{"compound": "MgAu5Zn2", "space_group": "I4/mmm", "method": "vdW-DF3-opt2", "density of electronic states g(E) within roughly 0.2 eV on either side of the Fermi level [states/eV per atom]": 0.231}
{"compound": "SrMoIr", "space_group": "P4/nmm", "method": "MS-B86bl", "density of electronic states g(E) within roughly 0.2 eV on either side of the Fermi level [states/eV per atom]": 0.823}
{"compound": "CaAg2In", "space_group": "Fm-3m", "system": "at 1.5 GPa", "method": "HSE06", "density of electronic states g(E) within roughly 0.2 eV on either side of the Fermi level [states/eV per atom]": 0.368, "average v_F [10⁵ m/s]": 9.393}
{"compound": "CaCu2Al", "space_group": "P6_3/mmc", "method": "PBEsol", "density of electronic states g(E) within roughly 0.2 eV on either side of the Fermi level [states/eV per atom]": 0.441}
{"compound": "D022 vanadium trialuminide", "space_group": "I4/mmm", "system": "-1% biaxial strain in the (110) plane", "method": "WC", "density of electronic states g(E) within roughly 0.2 eV on either side of the Fermi level [states/eV per atom]": 0.247, "average v_F [10⁵ m/s]": 2.005, "elastic strain energy [meV atom⁻¹]": 2.901, "average of the two in-plane principal stresses (tension taken as positive) [GPa]": -3.428}
{"compound": "Cu2InBi", "space_group": "P4mm", "system": "on the lattice of Ni2InBi", "method": "HSE06", "density of electronic states g(E) within roughly 0.2 eV on either side of the Fermi level [states/eV per atom]": 0.242, "average v_F [10⁵ m/s]": 11.92}
{"compound": "ordered RuCuZn1.5Cd0.5", "space_group": "Fmmm", "system": "-1% biaxial strain in the (001) plane", "method": "PBEsol", "density of electronic states g(E) within roughly 0.2 eV on either side of the Fermi level [states/eV per atom]": 0.406, "elastic strain energy [meV atom⁻¹]": 2.338, "average of the two in-plane principal stresses (tension taken as positive) [GPa]": -2.960}
{"compound": "YCu5Te", "space_group": "P4/mmm", "system": "on the lattice of YPd5Te", "method": "HISS", "density of electronic states g(E) within roughly 0.2 eV on either side of the Fermi level [states/eV per atom]": 0.381}
{"compound": "Sc4PdNi2Zn", "space_group": "R-3m", "system": "(10-10) surface, 3.9 Å film", "method": "r²SCAN", "density of electronic states g(E) within roughly 0.2 eV on either side of the Fermi level [states/eV per atom]": 0.737}
{"compound": "MnNi3Se2S2", "space_group": "Cmm2", "method": "r²SCAN", "density of electronic states g(E) within roughly 0.2 eV on either side of the Fermi level [states/eV per atom]": 0.520}
{"compound": "Sn (tin)", "space_group": "Pm-3m", "method": "LDA (VWN)", "density of electronic states g(E) within roughly 0.2 eV on either side of the Fermi level [states/eV per atom]": 0.574, "average v_F [10⁵ m/s]": 13.38}
{"compound": "ReCrB2", "space_group": "Amm2", "method": "r²SCAN", "density of electronic states g(E) within roughly 0.2 eV on either side of the Fermi level [states/eV per atom]": 0.569, "average v_F [10⁵ m/s]": 4.473}
{"compound": "WRuIrRh", "space_group": "Pmmm", "system": "on the lattice of WRuIrCo", "method": "LDA", "density of electronic states g(E) within roughly 0.2 eV on either side of the Fermi level [states/eV per atom]": 0.448, "average v_F [10⁵ m/s]": 6.057}
{"compound": "Pt5SnSb", "space_group": "P4/mmm", "method": "PBEsol", "density of electronic states g(E) within roughly 0.2 eV on either side of the Fermi level [states/eV per atom]": 0.434}
{"compound": "MoNiAs", "space_group": "P-62m", "system": "(10-10) surface, 20.6 Å film", "method": "HSE06", "density of electronic states g(E) within roughly 0.2 eV on either side of the Fermi level [states/eV per atom]": 0.482}
{"compound": "CoMn3Ni4", "space_group": "P4/mmm", "method": "PBEsol+SOC", "remark": "not the ground state", "density of electronic states g(E) within roughly 0.2 eV on either side of the Fermi level [states/eV per atom]": 1.370, "maximum spin magnetic moment on a single atom [μB]": 1.740, "largest single-atom μ_orb (magnitude) [μB]": 0.080}